Ni3MnO6 in P-1, double counting: following, bands: r2scan, kelvin: 600, wavelength: 633 / r²SCAN+DMFT at 600 K with no U on the anions / reflectance at a wavelength of 633 nm from dynamical mean-field theory 29 % / DMFT absorption coefficient at 633 nm 22.5 per μm / photon energy at which an insulator's DMFT absorption coefficient reaches 5 μm⁻¹ 0.7 eV / solar absorptance αs of the 200 nm insulating film (DMFT) 92 %